Calculated properties

| formula | symmetry | system | theory | remark | result |
|---|---|---|---|---|---|
| MgAgBi | P4/nmm | - | r²SCAN | - | enthalpy of formation -0.12 eV/atom |
| Pt6In5B2 | P-62m | - | r²SCAN | - | ⟨q_Bader⟩(Pt) -0.80 e; ⟨q_Bader⟩(In) 0.81 e; ⟨q_Bader⟩(B) 0.36 e |
| BZO | R-3c | F_O defect | HSE | further charges may be stable | (+1/0) thermodynamic transition level above the valence band edge 4.70 eV; (+1/0) thermodynamic transition level below the conduction band edge 0.00 eV |
| Mg2SO | Cmmm | - | r²SCAN | without LO-TO splitting | highest phonon wavenumber at q = 0 (without LO–TO splitting) 549 1/cm |